Computed values

RbCaF3 (110) with an InAs (110) overlayer by r2SCAN+rVV10 → interface separation energy 0.78 J m⁻², shortest interatomic distance across the interface 2.19 angstrom, interface dipole Δ 1.04 eV
K4NpO5 (P-1) by r2SCAN+U → atomic volume 17.8 Å3/atom
HfCo4In (#216) by r2SCAN + SOC → spin magnetization 0.89 T
Ga0.625Fe0.375As (#216), random alloy by DFT (r2SCAN) → energy of mixing 35.7 meV atom⁻¹, regular-solution interaction parameter 0.305 eV per shared site, ρ 5.17 g cm⁻³, relative excess volume V^E/V_Vegard 1.3 %
BaZn2GaAl (#119) by DFT (r2SCAN) → optical absorption per unit volume of a small spherical particle in water between 400 and 700 nm 15 μm²/μm³, optical absorption per unit volume of a small spherical particle in water between 700 and 1350 nm 6.0 μm²/μm³
FeRuPd2Ni4B4 (#38) by DFT-LDA → electronic DOS in a window of about ±0.4 eV centered on the Fermi energy 0.770 states/eV per atom, degree of spin polarisation around E_F -12.73 %, maximum spin magnetic moment on a single atom 2.154 μB
LaScPd2 (R-3m) by DFT (r2SCAN) → interband ε_2 at 0.5 eV 45, interband ε_2 at 0.75 eV 32, interband ε_2 at 1 eV 23, interband ε_2 at 1.25 eV 22, interband ε_2 at 1.5 eV 25, interband ε_2 at 2 eV 15
KCu2CrCl8 (#2) by r2SCAN+U+rVV10 → E_hull 36 meV atom⁻¹, ρ 2.89 g cm⁻³
Na5Hf2F13 (C2/m), Pr on Na's site, site 2a at 0 0 0 by r2SCAN with HSE06 band edges → spectral width of the emission at T = 300 K (h⁺ capture, initial q = +1) 0.81 eV
Au3In2Sb2 (#12) by DFT (r2SCAN) → mean net atomic charge of Au from Bader analysis -0.70 e, mean net atomic charge of In from Bader analysis 0.72 e, mean net atomic charge of Sb from Bader analysis 0.33 e
NaNd2OsO6 (#14), absolute temperature 300 K by DFT (r2SCAN) → median mean free path of heat-carrying phonons 35 nm, median group velocity of heat-carrying phonons 2.5 km s⁻¹, κ-weighted median phonon relaxation time 12 ps
Fe4O3F5 (#2) by r2SCAN+U → depth of the opposite-spin VBM below the overall VBM 1.00 eV, conduction band edge splitting ΔE_c between spin channels 0.15 eV